Computed values

Task: estimate the HSE06+D3 result for rhombohedral K<sub>2</sub>BaSb<sub>2</sub> (space group R-3m).
Answer: calculated least direct gap 0.34 eV, calculated band gap with spin-orbit coupling 0.12 eV, density 4.34 g/cm³ and energy above competing phases 66 meV/atom

Task: estimate the HSE result for BiF5 (space group C2/c).
Answer: calculated least direct gap 4.27 eV, calculated band gap with spin-orbit coupling 4.22 eV and calculated least direct gap with spin-orbit coupling 4.30 eV

Task: estimate the HSE result for monoclinic BeAlH<sub>5</sub> (space group C2/c).
Answer: calculated least direct gap 5.34 eV and calculated band gap with spin-orbit coupling 4.81 eV

Q: What does HSE give for Li2PbP2O7 (space group R32)?
A: The calculated least direct gap is 5.99 eV, the calculated band gap with spin-orbit coupling is 5.28 eV and the calculated least direct gap with spin-orbit coupling is 5.37 eV.

Task: estimate the r2SCAN+rVV10 result for Na2CaP2S6·8H2O (space group C2/c).
Answer: calculated least direct gap 3.69 eV

Q: What does HSE give for orthorhombic BaZn<sub>2</sub>Si<sub>2</sub>O<sub>7</sub> (space group Cmcm)?
A: The calculated least direct gap is 5.47 eV and the calculated band gap with spin-orbit coupling is 5.29 eV.

Q: What does HSE give for tetragonal Ra<sub>3</sub>Ga<sub>2</sub>O<sub>5</sub>F<sub>2</sub> (space group I4/mmm)?
A: The calculated least direct gap is 3.24 eV.

Task: estimate the HSE result for rhombohedral NaCd<sub>2</sub>Zn<sub>2</sub>P<sub>3</sub> (space group R-3m).
Answer: calculated least direct gap 1.06 eV and calculated band gap with spin-orbit coupling 1.04 eV